{"formula": "Ca3AsBr3", "sg": "Pm-3m, cubic", "xc": "r2SCAN+rVV10", "unit cell volume (7 atoms) [Å³]": 204.2}
{"formula": "Ga5P4Sb", "sg": "R3m, rhombohedral", "xc": "PET-OMat-S (machine-learned potential)", "unit cell volume (hexagonal axes) [Å³]": 675.5, "number of formula units Z": 3, "volume per atom [Å³]": 22.52}
{"formula": "SnRu2Li", "sg": "Fm-3m, cubic", "xc": "r²SCAN", "unit-cell volume [Å³]": 235.8, "number of formula units Z": 4}
{"formula": "Ga3PAs2", "sg": "Imm2", "xc": "PBEsol", "unit cell volume [Å³]": 261.1, "number of atoms in the cell": 12, "volume per atom [Å³]": 21.76}